formula & symmetry & functional & result \\
\hline
Al2As3Ga & I-4m2 & GFN1-xTB (tight binding) & conventional cell volume 269.3 Å³; number of atoms in the cell 12 \\
SrCa2P2 & P-3m1 & HSE & conventional cell volume 143.3 Å³; number of formula units Z 1; volume per atom 28.65 Å³ \\
PbSi4C5 & P3m1 & r²SCAN & conventional cell volume (Z = 1) 117.4 Å³; volume per atom 11.74 Å³ \\
CoNi & Imma & MACE-MPA-0 (machine-learned potential) & conventional cell volume 175.4 Å³; number of formula units Z 8 \\
NaScZr2B5 & P-3m1 & r²SCAN & conventional cell volume (Z = 2) 237.2 Å³; volume per atom 13.18 Å³ \\
AgBBe2F2O3 & R32 & r²SCAN & conventional cell volume (hexagonal axes) 270.0 Å³; number of atoms in the cell 27; volume per atom 10.00 Å³ \\
HfVW2N2 & Amm2 & HSE & conventional cell volume (12 atoms) 149.2 Å³; volume per atom 12.43 Å³ \\
alpha-quartz O2Si & P3221 & MACE-MPA-0 (machine-learned potential) & conventional cell volume (Z = 3) 120.4 Å³; volume per atom 13.37 Å³ \\
AlOs2V & P4/mmm & r²SCAN & conventional cell volume 53.96 Å³; number of formula units Z 1 \\
Pb3S5Sn2 & R-3m & r²SCAN & conventional cell volume (hexagonal axes, Z = 3) 774.2 Å³; volume per atom 25.81 Å³ \\
Ga2N3Ti5 & R-3m & GGA-PBEsol & conventional cell volume (hexagonal axes, Z = 3) 359.7 Å³ \\
AlTe6Ti3 & R-3 & GGA-PBEsol & conventional cell volume (hexagonal axes, Z = 3) 724.9 Å³ \\
AsIn2Sb & I-42d & HSE & conventional cell volume (16 atoms) 505.1 Å³ \\
FeMn6Ru & R-3m & r²SCAN & conventional cell volume (hexagonal axes) 322.3 Å³; number of atoms in the cell 24; volume per atom 13.43 Å³ \\
CdCl6SbTl & P312 & r²SCAN & conventional cell volume 284.0 Å³; number of atoms in the cell 9; volume per atom 31.55 Å³ \\
TiV5 & C2/m & GGA-PBEsol & conventional cell volume 161.9 Å³; number of formula units Z 2 \\
Au3Pt2Y3 & P-62m & SevenNet-0 (machine-learned potential) & conventional cell volume (Z = 1) 176.8 Å³ \\
HfSnNbSe6 & P3m1 & rev-vdW-DF2 & conventional cell volume (Z = 1) 218.2 Å³ \\
Cu12Ni6O & P21/m & r²SCAN & conventional cell volume 424.8 Å³; number of atoms in the cell 38; volume per atom 11.18 Å³ \\
FeLiO5S & Pnma & r2SCAN+U & conventional cell volume (32 atoms) 343.7 Å³ \\
HgZnTe2 & R3m & Stillinger-Weber (force field) & conventional cell volume (hexagonal axes) 370.5 Å³; number of atoms in the cell 12 \\
WMoS4 & P-6m2 & rev-vdW-DF2 & conventional cell volume (6 atoms) 107.7 Å³ \\
natrochalcite-type Co2H3Mo2NaO10 & - & r2SCAN+U & conventional cell volume (36 atoms) 405.0 Å³ \\
N8Si3Zr3 & R-3m & PET-OMat-S (machine-learned potential) & conventional cell volume (hexagonal axes, Z = 3) 466.9 Å³; volume per atom 11.12 Å³ \\